Simulation summary

SevenNet-0 (machine-learned potential) predicts that CdHgZn3S5 (R3m) has a unit-cell volume (hexagonal axes) of 679.7 Å³ and a number of formula units Z of 3.
r²SCAN+rVV10 gives monoclinic Bi3S6Sb (Pc) a unit-cell volume of 499.4 Å³ and a number of formula units Z of 2.
r2SCAN predicts that tetragonal CeFS (P4/nmm) has a unit-cell volume (Z = 2) of 111.0 Å³.
r2SCAN predicts that ε-Ag3Sn (Pmmn) has a unit-cell volume of 150.5 Å³ and a number of formula units Z of 2.
LDA gives monoclinic Cd2P3Pb2Sb (C2) a unit-cell volume of 438.9 Å³ and a number of formula units Z of 2.
PBEsol predicts that rhombohedral AlAsIn4P4 (R3m) has a unit-cell volume (hexagonal axes) of 746.1 Å³ and a number of atoms in the cell of 30.
r²SCAN+U gives monoclinic HfO9V3 (P21/c) a unit-cell volume of 711.9 Å³ and a number of formula units Z of 4.
OFR2 predicts that hexagonal Mg3Pd2Sr (P6/mmm) has a unit-cell volume of 128.6 Å³, a number of formula units Z of 1 and a volume per atom of 21.43 Å³.
r²SCAN+rVV10 predicts that CaThTe2 (P4/mmm) has a unit-cell volume (4 atoms) of 125.2 Å³.
PBEsol gives orthorhombic RhRu7 (Cmm2) a unit-cell volume of 213.3 Å³ and a number of formula units Z of 2.
r2SCAN gives monoclinic BaO3S (Pm) a unit-cell volume of 166.8 Å³, a number of atoms in the cell of 10 and a volume per atom of 16.68 Å³.
r2SCAN predicts that tetragonal Hf3P4ScTi4 (I4mm) has a unit-cell volume (24 atoms) of 386.3 Å³.
PBE predicts that orthorhombic NbSi4TaV2 (Pmmm) has a unit-cell volume of 116.0 Å³ and a number of formula units Z of 1.
PET-OMat-S (machine-learned potential) gives trigonal MoN6W5 (P3m1) a unit-cell volume (12 atoms) of 143.0 Å³ and a volume per atom of 11.92 Å³.
r2SCAN predicts that rhombohedral BaLaNO (R3m) has a unit-cell volume (hexagonal axes, Z = 3) of 238.9 Å³ and a volume per atom of 19.90 Å³.
PBEsol predicts that monoclinic Al2Ga3InSb6 (C2) has a unit-cell volume of 563.4 Å³, a number of atoms in the cell of 24 and a volume per atom of 23.48 Å³.